- TlPt2S3 (P-3m1, no. 164): DFT (r2SCAN) decomposition energy for release of solid S 0.65 eV per S atom, mass of sulfur liberated in step 1 relative to initial sample mass 2.3 %